{"compound": "Ba2ZrSnO6", "space_group": "P4/mmm", "method": "rigid-ion Morse (force field)", "unit cell volume [Å³]": 144.3, "number of atoms in the cell": 10}
{"compound": "rock-salt sodium hydride", "method": "PBEsol", "unit cell volume (Z = 4) [Å³]": 110.0, "volume per atom [Å³]": 13.75}
{"compound": "MoFe3Au3ZnSn", "space_group": "P4mm", "method": "r²SCAN", "volume of the unit cell [Å³]": 1161, "number of formula units Z": 8}
{"compound": "Cu2MgSiSeS3", "space_group": "Cm", "method": "r²SCAN", "unit cell volume [Å³]": 309.8, "number of formula units Z": 2}
{"compound": "Cs2BaGe4", "space_group": "I4/mcm", "method": "r2SCAN+rVV10", "unit-cell volume [Å³]": 1044, "number of atoms in the cell": 28, "volume per atom [Å³]": 37.27}
{"compound": "YNi4Al", "space_group": "Cmmm", "method": "PBEsol", "unit cell volume [Å³]": 163.6, "number of atoms in the cell": 12, "volume per atom [Å³]": 13.63}
{"compound": "Ge2BiGaTe5", "space_group": "P3m1", "method": "r2SCAN+rVV10", "unit cell volume (9 atoms) [Å³]": 259.7}
{"compound": "KO3", "space_group": "I4/mcm", "method": "r²SCAN", "unit cell volume (32 atoms) [Å³]": 524.5}
{"compound": "GdIr2Ga2", "space_group": "P4/nmm", "method": "r²SCAN", "volume of the unit cell (Z = 2) [Å³]": 181.0, "volume per atom [Å³]": 18.10}
{"compound": "Pt5Al3", "space_group": "Pbam", "method": "MEAM (force field)", "volume of the conventional unit cell [Å³]": 229.5, "number of atoms in the cell": 16}
{"compound": "Ti3Zn2Al", "space_group": "P4/mmm", "method": "LAK", "unit cell volume [Å³]": 96.41, "number of formula units Z": 1}
{"compound": "B4Sb3P", "space_group": "P-43m", "method": "PBE+D3(BJ)", "unit-cell volume (Z = 1) [Å³]": 127.3}
{"compound": "CdHg4Se2Te3", "space_group": "Cm", "method": "Stillinger-Weber (force field)", "cell volume V [Å³]": 629.0, "number of atoms in the cell": 20}
{"compound": "SnSi5", "space_group": "P3m1", "method": "r²SCAN", "unit cell volume (Z = 13) [Å³]": 1677}
{"compound": "As2S15", "space_group": "C2/c", "method": "r2SCAN+rVV10", "cell volume V (68 atoms) [Å³]": 1758}
{"compound": "Ag2ZnSiO4", "space_group": "C2/m", "method": "MACE-MPA-0 (machine-learned potential)", "conventional cell volume (Z = 2) [Å³]": 191.2}